First-principles data

With r²SCAN+rVV10, we obtain for Ag2CaF6 [P-1] a single-axis rms displacement u_rms (Ag, 0 K) of 0.040 Å, a single-axis rms displacement u_rms (Ca, 0 K) of 0.049 Å and a single-axis rms displacement u_rms (F, 0 K) of 0.064 Å. Calculations on Cu3S3TaTe [R3m] with DFT-r2SCAN yield a single-axis rms displacement u_rms (Cu, 0 K) of 0.051 Å, a single-axis rms displacement u_rms (Ta, 0 K) of 0.030 Å, a single-axis rms displacement u_rms (Te, 0 K) of 0.038 Å and a single-axis rms displacement u_rms (S, 0 K) of 0.050 Å. Calculations on hexagonal lithium zinc antimonide [P63mc] with DFT-r2SCAN yield a single-axis rms displacement u_rms (Li, 0 K) of 0.114 Å, a single-axis rms displacement u_rms (Zn, 0 K) of 0.049 Å and a single-axis rms displacement u_rms (Sb, 0 K) of 0.039 Å. With DFT-r2SCAN, we obtain for Cl2Cu2O5Te2 [P-4] a single-axis rms displacement u_rms (Cu, 0 K) of 0.046 Å, a single-axis rms displacement u_rms (Te, 0 K) of 0.037 Å, a single-axis rms displacement u_rms (Cl, 0 K) of 0.067 Å and a single-axis rms displacement u_rms (O, 0 K) of 0.062 Å. Calculations on rubidium orthoarsenate [Pnma] with DFT-r2SCAN yield a single-axis rms displacement u_rms (Rb, 0 K) of 0.052 Å, a single-axis rms displacement u_rms (As, 0 K) of 0.040 Å and a single-axis rms displacement u_rms (O, 0 K) of 0.073 Å. Calculations on half-Heusler NiSbTb with DFT-r2SCAN yield a single-axis rms displacement u_rms (Tb, 0 K) of 0.032 Å, a single-axis rms displacement u_rms (Ni, 0 K) of 0.045 Å and a single-axis rms displacement u_rms (Sb, 0 K) of 0.034 Å. Calculations on europium(II) thiocyanate [C2/c] with DFT-r2SCAN yield a single-axis rms displacement u_rms (Eu, 0 K) of 0.040 Å, a single-axis rms displacement u_rms (C, 0 K) of 0.066 Å, a single-axis rms displacement u_rms (N, 0 K) of 0.073 Å and a single-axis rms displacement u_rms (S, 0 K) of 0.067 Å. With DFT-r2SCAN, we obtain for AgNd3S7Si [P63] a single-axis rms displacement u_rms (Ag, 0 K) of 0.043 Å, a single-axis rms displacement u_rms (Nd, 0 K) of 0.036 Å, a single-axis rms displacement u_rms (Si, 0 K) of 0.047 Å and a single-axis rms displacement u_rms (S, 0 K) of 0.051 Å.